Compound	Space group	System	experiment	Method	Remark	Computed band gap [eV]
TiNi2Al5	Cm	-	-	HSE06	-	0.00
CsTbCdSe₃	Cmcm, orthorhombic	structure relaxed with r2SCAN+rVV10	band gap 2.6 eV (single crystal, (001) face)	G0W0 from HSE06	4f levels left out	3.87